{"compound": "monoclinic Na2CuGaF7", "space_group": "C2/c", "method": "r2SCAN+U", "Bader volume averaged over Na sites [Å3]": 8.9, "Bader volume averaged over Cu sites [Å3]": 8.7, "Bader volume averaged over Ga sites [Å3]": 6.5, "Bader volume averaged over F sites [Å3]": 14.5}
{"compound": "Li2YScTe4", "space_group": "P2/m", "method": "hybrid DFT (HSE06)", "calculated electronic band gap [eV]": 1.4}
{"compound": "MoAs2", "space_group": "Cmc21", "method": "hybrid DFT (HSE06)", "calculated electronic band gap [eV]": 0.0, "observed": "MoAs2 (C2/m): band gap = 0 eV (a metal, no gap)"}
{"compound": "Pm-3m TmIn3(111) on R-3m NiBr2(0001)", "method": "r2SCAN+rVV10", "d_min (film–substrate) [Å]": 3.09, "interface dipole [eV]": -0.780}
{"compound": "cubic Ag3AsSe4", "space_group": "P-43m", "system": "(111) plane strained biaxially by -2.4%, remaining dimensions unchanged", "method": "hybrid DFT (HSE06)", "min. optical phonon freq. at Γ (imag. as negative) [1/cm]": -28.97}
{"compound": "ZrSi2 on CdS(000-1)", "method": "DFT (r2SCAN)", "areal energy density of the interface [J/m²]": -1.18}
{"compound": "triclinic Ba5In5O12", "space_group": "P-1", "method": "DFT (r2SCAN)", "elastic stiffness constant C44 [GPa]": 35.0, "elastic stiffness constant C55 [GPa]": 46.2, "elastic stiffness constant C66 [GPa]": 42.8, "elastic stiffness constant C14 [GPa]": 4.9, "elastic stiffness constant C15 [GPa]": -3.6, "elastic stiffness constant C16 [GPa]": 5.6}
{"compound": "hexagonal Zr10Sn3Sb3", "space_group": "P-62m", "method": "DFT (r2SCAN)", "compression modulus [GPa]": 108}